DFT results

SevenNet-0 (machine-learned potential) run on FeNi2 [I4/mmm] finished: unit-cell volume = 64.36 Å³, number of formula units Z = 2
optB88-vdW run on rhombohedral GePTe₃ [R3̄] finished: unit cell volume (hexagonal axes, 30 atoms) = 900.5 Å³
r2SCAN meta-GGA run on cubic palladium monosilicide [P2₁3] finished: volume of the conventional unit cell (8 atoms) = 113.6 Å³
r2SCAN meta-GGA run on cubic Cu₄GeO₈ [F4̄3m] finished: volume of the unit cell (Z = 4) = 547.6 Å³
OFR2 run on Pd3Pt3Cu2 [Immm] finished: volume of the conventional unit cell = 224.1 Å³, number of atoms in the cell = 16
HSE06 hybrid DFT run on triclinic Lu₄B₂O₉ [P1] finished: unit cell volume (Z = 1) = 181.5 Å³, volume per atom = 12.10 Å³
r2SCAN meta-GGA run on tetragonal HfPd₈ [I4/mmm] finished: cell volume V (18 atoms) = 275.9 Å³
r2SCAN+rVV10 run on MgFe2 [P63/mmc] finished: unit cell volume (12 atoms) = 172.1 Å³